First-principles data

DFT-r2SCAN gives NbRh5Ge (space group P4/mmm, tetragonal) an ε2^inter(3 eV) of 29 and an ε2^inter(5 eV) of 8.5.
DFT-r2SCAN predicts that ZrRh3Ga2 (space group P-3m1, trigonal) has an ε2^inter(0.5 eV) of 35, an ε2^inter(0.75 eV) of 29, an ε2^inter(1 eV) of 18, an ε2^inter(1.25 eV) of 19, an ε2^inter(1.5 eV) of 21 and an ε2^inter(2 eV) of 18.
DFT-r2SCAN predicts that BaMg6Sn2 (space group P4/mmm, tetragonal) has an ε2^inter(0.5 eV) of 36, an ε2^inter(0.75 eV) of 39, an ε2^inter(1 eV) of 35, an ε2^inter(1.25 eV) of 34, an ε2^inter(1.5 eV) of 34 and an ε2^inter(2 eV) of 25.
DFT-r2SCAN predicts that Zr2Cu2Ga (space group P4/mbm, tetragonal) has an ε2^inter(0.5 eV) of 74, an ε2^inter(0.75 eV) of 51, an ε2^inter(1 eV) of 35, an ε2^inter(1.25 eV) of 30, an ε2^inter(1.5 eV) of 25 and an ε2^inter(2 eV) of 23.
r2SCAN+U predicts that RbMg4Mn6O15 (space group Im-3m, cubic) has an ε2^inter(0.5 eV) of 17, an ε2^inter(0.75 eV) of 4.2, an ε2^inter(1 eV) of 2.1, an ε2^inter(1.25 eV) of 1.4, an ε2^inter(1.5 eV) of 1.1 and an ε2^inter(2 eV) of 0.72.
r2SCAN+rVV10 predicts that LaTe3 (space group Cmcm, orthorhombic) has an ε2^inter(0.5 eV) of 33, an ε2^inter(0.75 eV) of 24, an ε2^inter(1 eV) of 8.4, an ε2^inter(1.25 eV) of 4.5, an ε2^inter(1.5 eV) of 2.9 and an ε2^inter(2 eV) of 2.0.
DFT-r2SCAN gives AgIn8Ga2 (space group Immm) an ε2^inter(0.5 eV) of 191, an ε2^inter(0.75 eV) of 119, an ε2^inter(1 eV) of 80, an ε2^inter(1.25 eV) of 56, an ε2^inter(1.5 eV) of 36 and an ε2^inter(2 eV) of 16.
DFT-r2SCAN predicts that Y2Rh3Pt (space group R-3m) has an ε2^inter(3 eV) of 16 and an ε2^inter(5 eV) of 7.4.
DFT-r2SCAN gives Sc2Hf2N3 (space group C2/m, monoclinic) an ε2^inter(0.5 eV) of 44, an ε2^inter(0.75 eV) of 31, an ε2^inter(1 eV) of 21, an ε2^inter(1.25 eV) of 16, an ε2^inter(1.5 eV) of 15 and an ε2^inter(2 eV) of 16.
DFT-r2SCAN predicts that Y5Rh4Pd (space group P4/mmm, tetragonal) has an ε2^inter(0.5 eV) of 73, an ε2^inter(0.75 eV) of 43, an ε2^inter(1 eV) of 27, an ε2^inter(1.25 eV) of 20, an ε2^inter(1.5 eV) of 14 and an ε2^inter(2 eV) of 9.0.
DFT-r2SCAN gives Mg3Bi (space group P6_3/mmc, hexagonal) an ε2^inter(0.5 eV) of 66, an ε2^inter(0.75 eV) of 61, an ε2^inter(1 eV) of 57, an ε2^inter(1.25 eV) of 53, an ε2^inter(1.5 eV) of 29 and an ε2^inter(2 eV) of 18.
DFT-r2SCAN gives Mg5In6Bi (space group Immm) an ε2^inter(0.5 eV) of 196, an ε2^inter(0.75 eV) of 98, an ε2^inter(1 eV) of 70, an ε2^inter(1.25 eV) of 61, an ε2^inter(1.5 eV) of 39 and an ε2^inter(2 eV) of 19.
DFT-r2SCAN gives Rh4PtGa (space group Cmmm, orthorhombic) an ε2^inter(3 eV) of 15 and an ε2^inter(5 eV) of 6.1.
DFT-r2SCAN predicts that Mg2Rh4InSn (space group P4/mmm) has an ε2^inter(0.5 eV) of 15, an ε2^inter(0.75 eV) of 19, an ε2^inter(1 eV) of 27, an ε2^inter(1.25 eV) of 26, an ε2^inter(1.5 eV) of 23 and an ε2^inter(2 eV) of 19.
DFT-r2SCAN gives Sc3Pd2Ga3 (space group P-62m, hexagonal) an ε2^inter(3 eV) of 13 and an ε2^inter(5 eV) of 7.6.
DFT-r2SCAN gives Sc4Ir3Al (space group P4/mmm, tetragonal) an ε2^inter(3 eV) of 9.8 and an ε2^inter(5 eV) of 15.
r2SCAN+rVV10 predicts that Ag3Te2 (space group P-421m) has an ε2^inter(0.5 eV) of 15, an ε2^inter(0.75 eV) of 21, an ε2^inter(1 eV) of 13, an ε2^inter(1.25 eV) of 10, an ε2^inter(1.5 eV) of 6.4 and an ε2^inter(2 eV) of 3.1.
DFT-r2SCAN gives Sc3AuGe3 (space group C2/m, monoclinic) an ε2^inter(3 eV) of 15 and an ε2^inter(5 eV) of 10.
DFT-r2SCAN predicts that SrAg2Zn2 (space group I4/mmm, tetragonal) has an ε2^inter(3 eV) of 2.9 and an ε2^inter(5 eV) of 3.9.
r2SCAN+rVV10 predicts that CoTeSe (space group P3m1) has an ε2^inter(3 eV) of 9.4 and an ε2^inter(5 eV) of 6.3.
DFT-r2SCAN predicts that PtCu5Au6 (space group Immm, orthorhombic) has an ε2^inter(3 eV) of 8.0 and an ε2^inter(5 eV) of 5.0.
DFT-r2SCAN predicts that Sr2ScPd4Sn3 (space group P-4m2) has an ε2^inter(0.5 eV) of 65, an ε2^inter(0.75 eV) of 52, an ε2^inter(1 eV) of 33, an ε2^inter(1.25 eV) of 22, an ε2^inter(1.5 eV) of 20 and an ε2^inter(2 eV) of 10.
DFT-r2SCAN gives Ti4Co3Rh (space group R-3m, rhombohedral) an ε2^inter(3 eV) of 26 and an ε2^inter(5 eV) of 12.
DFT-r2SCAN gives Sc6As2Te3S (space group C2/m, monoclinic) an ε2^inter(0.5 eV) of 37, an ε2^inter(0.75 eV) of 11, an ε2^inter(1 eV) of 5.1, an ε2^inter(1.25 eV) of 6.2, an ε2^inter(1.5 eV) of 11 and an ε2^inter(2 eV) of 9.1.